First-principles data

At the DFT-r2SCAN level, trigonal H2Nb2P in P-3m1, No. 164 shows a cell volume (Z = 1) of 57.15 Å³.

At the DFT (LDA) level, orthorhombic BiK3Se4 in Cmmm, No. 65 shows a volume of the unit cell of 467.5 Å³, a number of atoms in the cell of 16 and a volume per atom of 29.22 Å³.

At the r2SCAN+rVV10 level, triclinic AgBi2NiZn in P1, No. 1 shows a volume of the conventional unit cell of 1822 Å³ and a number of formula units Z of 16.

According to DFT-PBEsol, monoclinic Al3As6Ga2In3P2 in Cm, No. 8 has a cell volume of 769.0 Å³ and a number of atoms in the cell of 32.

At the HSEsol level, rhombohedral GaLuO6Sr3 in R-3c, No. 167 shows a unit cell volume (hexagonal axes) of 895.0 Å³, a number of formula units Z of 6 and a volume per atom of 13.56 Å³.

According to PET-MAD-S 1.6 (machine-learned potential), CuSe in Cmcm has a unit-cell volume (Z = 12) of 474.0 Å³.

According to CHGNet 0.3.0 (machine-learned potential), rhombohedral AgBiSeTe in R3m, No. 160 has a unit cell volume (hexagonal axes) of 387.8 Å³ and a number of atoms in the cell of 12.

At the PET-OMat-S (machine-learned potential) level, AlWMo in Imm2 shows a unit-cell volume (6 atoms) of 94.12 Å³ and a volume per atom of 15.69 Å³.

At the PET-OMat-S (machine-learned potential) level, orthorhombic Al2B2Mo in Imm2, No. 44 shows a unit cell volume of 126.4 Å³, a number of atoms in the cell of 10 and a volume per atom of 12.64 Å³.

At the PBEsol+D3(BJ) level, triclinic AlGaMgS2SeTe in P1, No. 1 shows a unit cell volume of 168.4 Å³ and a number of formula units Z of 1.

According to DFT-r2SCAN, monoclinic Be4HgSe3Te in Cm, No. 8 has a conventional cell volume of 363.6 Å³, a number of atoms in the cell of 18 and a volume per atom of 20.20 Å³.

According to DFT-r2SCAN, Sr2Nb2O5 in P4/mmm has a unit cell volume of 772.7 Å³ and a number of atoms in the cell of 54.

According to r2SCAN+U, monoclinic O11U2Y4 in C2, No. 5 has a unit cell volume (Z = 2) of 463.4 Å³.

At the DFT-r2SCAN level, orthorhombic MnO2Sr in Pca21, No. 29 shows a volume of the conventional unit cell of 242.4 Å³ and a number of formula units Z of 4.

According to r2SCAN+rVV10, monoclinic BiGaIn2 in P21/m, No. 11 has a unit cell volume of 206.6 Å³ and a number of atoms in the cell of 8.

At the r2SCAN+U level, MgThV2O8 in P21 shows a cell volume (Z = 2) of 303.8 Å³ and a volume per atom of 12.66 Å³.

At the SOGGA level, Ta2Pt3 in Cmcm shows a unit cell volume (Z = 4) of 315.0 Å³.

At the PET-OMat-S (machine-learned potential) level, orthorhombic AgI4Li3 in Amm2, No. 38 shows a conventional cell volume of 545.9 Å³, a number of formula units Z of 2 and a volume per atom of 34.12 Å³.

At the DFT (LDA) level, Ga4Ge4Te3S in Pm shows a cell volume V of 310.2 Å³, a number of formula units Z of 1 and a volume per atom of 25.85 Å³.

According to DFT-r2SCAN, rhombohedral BiCl6InK2 in R3, No. 146 has a cell volume (hexagonal axes) of 1018 Å³, a number of formula units Z of 3 and a volume per atom of 33.94 Å³.

At the r2SCAN+D3(BJ)-ATM level, monoclinic Ba2O8Sn3 in C2/m, No. 12 shows a cell volume (Z = 2) of 418.5 Å³ and a volume per atom of 16.10 Å³.

At the PET-OMat-S (machine-learned potential) level, trigonal Ge6Si5Sn in P3m1, No. 156 shows a cell volume of 277.5 Å³ and a number of atoms in the cell of 12.

According to PET-MAD-S 1.6 (machine-learned potential), GeSn6C in P3m1 has a unit-cell volume of 230.0 Å³ and a number of formula units Z of 1.

At the PET-OMat-S (machine-learned potential) level, rhombohedral AlAs4Ga6P3 in R3m, No. 160 shows a unit cell volume (hexagonal axes) of 944.0 Å³ and a number of formula units Z of 3.

According to RPBE, cubic barium zirconate has a unit-cell volume of 77.74 Å³, a number of atoms in the cell of 5 and a volume per atom of 15.55 Å³.

According to rigid-ion Morse (force field), SiGeO4 in P63mc has a unit cell volume of 226.3 Å³ and a number of formula units Z of 2.

According to DFT-r2SCAN, monoclinic CdMg2O6Zn3 in Cm, No. 8 has a unit-cell volume of 300.4 Å³ and a number of formula units Z of 2.

At the r2SCAN+rVV10 level, tetragonal BrI2LiSc2 in I4/mmm, No. 139 shows a unit-cell volume of 315.0 Å³, a number of atoms in the cell of 12 and a volume per atom of 26.25 Å³.

At the rev-vdW-DF2 level, orthorhombic SbSeSn in Pnna, No. 52 shows a unit cell volume of 801.7 Å³, a number of atoms in the cell of 24 and a volume per atom of 33.41 Å³.

According to r2SCAN+rVV10, monoclinic C8H4Cu2IN5 in C2/c, No. 15 has a cell volume V (160 atoms) of 1963 Å³.

At the PET-OMat-S (machine-learned potential) level, tetragonal terbium dialuminide in I41/amd, No. 141 shows a unit cell volume of 245.4 Å³ and a number of formula units Z of 4.

According to SevenNet-l3i5 (machine-learned potential), orthorhombic CGa4O4 in Cmc21, No. 36 has a unit-cell volume of 509.9 Å³, a number of atoms in the cell of 36 and a volume per atom of 14.16 Å³.